crystal	symmetry	theory	result
intermetallic MnAu₂Zn₈	Immm, No. 71	r²SCAN	energy above the convex hull 27 meV per atom; atomization energy per atom 2.12 eV atom⁻¹; total density of states (TDOS) at E_F 0.28 per eV per atom; bare Sommerfeld coefficient 7.3 mJ/(mol K²); volumetric mass density 9.73 g/cm3; energy of formation including the spin-orbit interaction -0.146 eV atom⁻¹
intermetallic MgMnAu₂	P4/mmm, No. 123	r²SCAN	energy above the convex hull 0.0 meV per atom; atomization energy per atom 3.43 eV atom⁻¹; total density of states (TDOS) at E_F 0.29 per eV per atom; bare Sommerfeld coefficient 2.76 mJ/(mol K²); volumetric mass density 11.65 g/cm3; energy of formation including the spin-orbit interaction -0.496 eV atom⁻¹
CoSF	P2/m, No. 10	r²SCAN	vibrational entropy at 50 K 3.3 J/(mol K); vibrational entropy at 100 K 15.6 J/(mol K); vibrational entropy at 200 K 45.6 J/(mol K); vibrational entropy at 298 K 69.9 J/(mol K); vibrational entropy at 600 K 118.5 J/(mol K); vibrational entropy at 1000 K 155.7 J/(mol K)
NbSiB	Cmcm	r²SCAN, harmonic, at constant volume	harmonic vibrational heat capacity at 298 K calculated with r2SCAN 57.0 J/(mol K)